C14H4Cl6N4 [P-1] / r2SCAN+D3(BJ) / mean atomic volume: 14 A^3/atom
Ni4 P2 Y1 [P4_2/mnm] / r2SCAN meta-GGA / mean atomic volume: 13 A^3/atom
As2 Sr1 Zn2 [P-3m1] / r2SCAN meta-GGA / mean atomic volume: 22 A^3/atom
Nb3FeCu [Fmmm], -1.5% biaxial strain in the (001) plane / DFT (PBEsol) / mean atomic volume: 15 A^3/atom
Al3 Ge1 Pd3 Pt1 [R3] / r2SCAN meta-GGA / mean atomic volume: 15 A^3/atom
Ag1 As2 F12 [P-1] / r2SCAN+rVV10 / mean atomic volume: 13 A^3/atom
FrCe2Br8 [P-1] / r2SCAN+U / mean atomic volume: 39 A^3/atom
Al2 Ca1 Te4 [I422] / r2SCAN+rVV10 / mean atomic volume: 31 A^3/atom